DFT results

## SbSiTe3 (R-3)
vdW-DF-cx results
unit cell volume (hexagonal axes, 30 atoms): 938.7 Å³
volume per atom: 31.29 Å³

## tetragonal In4PAs2Sb (I-42m)
PET-OMAD-S (machine-learned potential) results
unit cell volume (16 atoms): 462.7 Å³

## V2WTiO8 (Pm)
DFT-PBE results
unit cell volume (12 atoms): 128.4 Å³
volume per atom: 10.70 Å³

## orthorhombic Al2FeGe (Pmma)
DFT-r2SCAN results
unit cell volume (Z = 8): 495.0 Å³

## tetragonal InY2La (P4/mmm)
r²SCAN+D3(BJ)-ATM results
unit cell volume: 121.9 Å³
number of atoms in the cell: 4

## rhombohedral Ge4MgSSe4 (R3m)
DFT-PBEsol results
unit cell volume (hexagonal axes, 30 atoms): 629.9 Å³
volume per atom: 21.00 Å³

## orthorhombic Sn3CdCs2Se8 (P2_12_12_1)
rVV10 results
unit cell volume (56 atoms): 1911 Å³

## tetragonal In5CuZr2 (I4/mmm)
DFT-PBE results
unit cell volume: 339.0 Å³
number of atoms in the cell: 16
volume per atom: 21.19 Å³

## 6H-perovskite ZnBa3Sb2O9
DFT-r2SCAN results
unit cell volume: 431.7 Å³
number of formula units Z: 2

## hexagonal AlNiPdHf (P6_3mc)
SevenNet-0 (machine-learned potential) results
unit cell volume: 126.6 Å³
number of atoms in the cell: 8

## Y2RePt3Si4 (P-4m2)
DFT-HSE06 results
unit cell volume: 169.8 Å³
number of atoms in the cell: 10

## tetragonal InPd4Y5 (P4/mmm)
DFT-r2SCAN results
unit cell volume (Z = 1): 224.1 Å³

## tetragonal TiLaO2Se (P4/mmm)
PET-OMAD-S (machine-learned potential) results
unit cell volume: 81.11 Å³
number of atoms in the cell: 5
volume per atom: 16.22 Å³

## monoclinic ordered NbAs0.5P0.5 (Pc)
PET-OMAD-S (machine-learned potential) results
unit cell volume (8 atoms): 131.2 Å³
volume per atom: 16.40 Å³

## MgTaGe (P4/nmm)
DFT-PBEsol results
unit cell volume: 109.9 Å³
number of formula units Z: 2
volume per atom: 18.32 Å³

## Ca3SrO4 (Cmmm)
MACE-MPA-0 (machine-learned potential) results
unit cell volume: 239.7 Å³
number of atoms in the cell: 16

## rhombohedral GaCuNiSr (R3m)
rVV10 results
unit cell volume (hexagonal axes): 247.2 Å³
number of formula units Z: 3

## NbMo5IrPt (Pmm2)
PET-OMat-S (machine-learned potential) results
unit cell volume: 127.0 Å³
number of formula units Z: 1

## tetragonal ordered Cd0.5Zn0.5O (I4_1/amd)
DFT-PBEsol results
unit cell volume (16 atoms): 183.7 Å³

## Ba2SrTi3O9 (P4mm)
DFT-PBE results
unit cell volume: 196.6 Å³
number of atoms in the cell: 15
volume per atom: 13.11 Å³

## tetragonal MgB2H8 (P4_2nm)
DFT-r2SCAN results
unit cell volume (Z = 2): 186.1 Å³

## Ti2MoGeSi5 (C2)
DFT-HSE06 results
unit cell volume: 249.7 Å³
number of atoms in the cell: 18
volume per atom: 13.87 Å³

## CsCaBN2 (I-4m2)
DFT (LDA) results
unit cell volume: 233.7 Å³
number of atoms in the cell: 10

## tetragonal Al3CuRu2 (P4/nmm)
SevenNet-l3i5 (machine-learned potential) results
unit cell volume (12 atoms): 161.8 Å³

## rhombohedral GaIn3P4 (R3m)
DFT-PBEsol results
unit cell volume (hexagonal axes): 577.6 Å³
number of formula units Z: 3

## CrCoPt2 (I4/mmm)
DFT-PBEsol results
remark: not the ground state
unit cell volume: 104.2 Å³
number of formula units Z: 2

## cubic Ta4Sr2H13 (F-43m)
DFT-r2SCAN results
unit cell volume (76 atoms): 725.8 Å³

## monoclinic ordered Hf0.5Zr0.5Br4 (P2)
MACE-MPA-0+D3(BJ) (machine-learned potential) results
unit cell volume (10 atoms): 319.9 Å³

## Sb2AsTe (C2/m)
DFT-PBEsol results
unit cell volume (32 atoms): 866.9 Å³

## tetragonal PtU2C2 (I4/mmm)
MACE-MPA-0 (machine-learned potential) results
unit cell volume: 153.9 Å³
number of atoms in the cell: 10

## monoclinic PtMn3S6 (C2/m)
DFT-r2SCAN results
unit cell volume: 375.0 Å³
number of formula units Z: 2

## orthorhombic SnBaF4 (Amm2)
r²SCAN+rVV10 results
unit cell volume: 223.9 Å³
number of formula units Z: 2